crystal & symmetry & method & result \\
\hline
CaScCuTe3 & Cmcm, no. 63 & DFT-r2SCAN & unit cell volume (24 atoms) 643.4 Å³ \\
Li2Ni3Al2O8 & P1, no. 1 & r2SCAN+U & unit cell volume (Z = 2) 267.0 Å³ \\
Ca3In2As4 & C2/m & PET-OMat-S (machine-learned potential) & unit cell volume (Z = 2) 516.5 Å³ \\
TaGa3 & I4/mmm & r2SCAN+rVV10 & unit cell volume (Z = 2) 123.2 Å³ \\
W2Mo2TeS3Se4 & Pm, no. 6 & r2SCAN+D3(BJ) & unit cell volume 241.6 Å³; number of atoms in the cell 12 \\
CSi5 & P3m1, no. 156 & PET-MAD-S 1.6 (machine-learned potential) & unit cell volume 99.97 Å³; number of formula units Z 1 \\
AgMg2InTe4 & I-42m & r2SCAN+rVV10 & unit cell volume 534.7 Å³; number of atoms in the cell 16 \\
ScTaO4 & I-4m2 & DFT-HSE06 & unit cell volume (12 atoms) 157.5 Å³ \\
Ti3TaSi4 & Pmmm, no. 47 & PW91 & unit cell volume 120.3 Å³; number of formula units Z 1 \\
Mg2Zn2S3Se & C2/m & SevenNet-0 (machine-learned potential) & unit cell volume 286.2 Å³; number of formula units Z 2; volume per atom 17.89 Å³ \\
V6N & P-31m, no. 162 & PET-MAD-S 1.6 (machine-learned potential) & unit cell volume (Z = 1) 86.92 Å³ \\
Ti4IrCu & P4/mmm & MS0 & unit cell volume 91.93 Å³; number of formula units Z 1; volume per atom 15.32 Å³ \\
alpha-Ti & P63/mmc & DFT-r2SCAN & unit cell volume (2 atoms) 34.60 Å³ \\
lisiguangite (CuPtBiS3) & - & DFT-HSE06 & unit cell volume 493.3 Å³; number of atoms in the cell 24 \\
Cd5MgS4Te2 & P3m1, no. 156 & DFT-PBEsol & unit cell volume 327.0 Å³; number of atoms in the cell 12 \\
VMn3 & Pm-3m, no. 221 & SevenNet-0 (machine-learned potential) & unit cell volume 45.31 Å³; number of atoms in the cell 4 \\
Zn4Sn4AsP5Sb2 & P1, no. 1 & DFT-r2SCAN & unit cell volume 398.8 Å³; number of formula units Z 1; volume per atom 24.92 Å³ \\
Li5TaO5 & C2/m, no. 12 & DFT-r2SCAN & unit cell volume (Z = 2) 212.7 Å³ \\
NbV2O6 & P1, no. 1 & r2SCAN+U & unit cell volume 103.0 Å³; number of formula units Z 1 \\
Ca4SbAsO & I4mm, no. 107 & DFT-r2SCAN & unit cell volume (Z = 2) 340.2 Å³ \\
Cs2Tl3Cl5 & C2/m, no. 12 & r2SCAN+rVV10 & unit cell volume 713.4 Å³; number of formula units Z 2 \\
MgCd2ZnS4 & P3m1, no. 156 & DFT-PBEsol & unit cell volume (8 atoms) 182.5 Å³; volume per atom 22.81 Å³ \\
Zn2PtSn & Cmc2_1, no. 36 & MACE-MPA-0 (machine-learned potential) & unit cell volume (Z = 4) 294.0 Å³; volume per atom 18.38 Å³ \\
InGa2P2As & I-4m2, no. 119 & DFT-PBEsol & unit cell volume (Z = 2) 271.6 Å³ \\
HfMo2SnO8 & P-4m2, no. 115 & DFT-PBE & unit cell volume (Z = 1) 128.0 Å³ \\
ZrTi2Co3Cu6 & Fmmm, no. 69 & SevenNet-l3i5 (machine-learned potential) & unit cell volume (Z = 4) 618.5 Å³ \\
Li2CuHgF6 & P2_1/c, no. 14 & DFT-r2SCAN & unit cell volume 230.4 Å³; number of formula units Z 2; volume per atom 11.52 Å³ \\
Al3P2As & I-4m2 & MACE-MPA-0+D3(BJ) (machine-learned potential) & unit cell volume 251.2 Å³; number of formula units Z 2 \\
Y5Co & C2/m, no. 12 & DFT-r2SCAN & unit cell volume (12 atoms) 346.3 Å³ \\
InAlN2 & C2/m, no. 12 & DFT-PBEsol & unit cell volume 168.7 Å³; number of formula units Z 4 \\
Ca2IrCu3Ga4 & P-4m2, no. 115 & DFT-r2SCAN & unit cell volume (Z = 1) 173.5 Å³ \\
LiCo2Sn & Fm-3m, no. 225 & DFT-r2SCAN & unit cell volume (Z = 4) 202.9 Å³; volume per atom 12.68 Å³ \\